Calculated properties

Within optB86b-vdW, SrRhGa (space group P4/nmm) is found to have a cell volume V of 140.1 Å³ and a number of atoms in the cell of 6. Within DFT (PBEsol), Hg3Se2Te (space group P31m) is found to have a unit-cell volume (Z = 2) of 370.2 Å³. Within r2SCAN+D3(BJ), Sn4Se7S (space group P3m1) is found to have a volume of the conventional unit cell of 310.9 Å³ and a number of atoms in the cell of 12. Li2Ni3F12 (space group R-3) was studied in DFT (r2SCAN), where its cell volume (hexagonal axes) equals 504.4 Å³ and its number of atoms in the cell equals 51. Within DFT (PBEsol), Li4In2GaAs (space group R-3m) is found to have a cell volume (hexagonal axes, 24 atoms) of 413.5 Å³ and a volume per atom of 17.23 Å³. Within PW91, wurtzite ZnO (space group P63mc) is found to have a unit-cell volume (4 atoms) of 48.93 Å³. Within r2SCAN+rVV10, PdHf2S6 (space group P-3m1) is found to have a cell volume of 190.2 Å³, a number of formula units Z of 1 and a volume per atom of 21.13 Å³. C15 MgZn2 was studied in DFT (PBEsol), where its unit-cell volume equals 381.9 Å³ and its number of formula units Z equals 8. Within GFN1-xTB (tight binding), Ti2Mo2SSe7 (space group P3m1) (remark: doubtful: it relaxed to a cell whose proportions differ from the given one's by over 8%) is found to have a unit-cell volume of 234.3 Å³ and a number of atoms in the cell of 12. PuGa2 (space group P6/mmm) was studied in DFT-LDA (remark: doubtful: it relaxed to a cell whose proportions differ from the given one's by over 8%), where its unit cell volume equals 53.80 Å³ and its number of atoms in the cell equals 3. SrSb2S2 (space group C2/m) was studied in DFT (r2SCAN), where its conventional cell volume (10 atoms) equals 306.7 Å³ and its volume per atom equals 30.67 Å³. Within DFT (r2SCAN), Pr6MoO12 (space group R-3) is found to have a volume of the conventional unit cell (hexagonal axes) of 889.8 Å³ and a number of atoms in the cell of 57.